First-principles data

## BaSnP<sub>2</sub>O<sub>8</sub> (space group C2/m), V<sub>O</sub>, site 4i at 0.31 0 0.88, in the growth that favours it most
r²SCAN with HSE06 band edges results
remark: further charges may be stable
formation energy with Fermi level at valence band top (charge +1): -1.05 eV
formation energy with Fermi level at valence band top (charge 0): 1.46 eV

## Sc<sub>4</sub>AsPTe<sub>2</sub> (space group P2/m)
DFT-r2SCAN results
nearest neighbours (Sc–P): 2.64 Å
nearest neighbours (Sc–As): 2.69 Å
nearest neighbours (Sc–Te): 2.96 Å

## InKSe<sub>2</sub> (space group C2/c)
r²SCAN+rVV10 results
nearest neighbours (In–Se): 2.57 Å
nearest neighbours (K–Se): 3.26 Å

## TaWCr2 (space group Fm-3m), Fe substituting for Cr, 1 in 16
OFR2 results
remark: doubtful: it includes the strain energy of another functional's geometry
substitution energy: 0.01 eV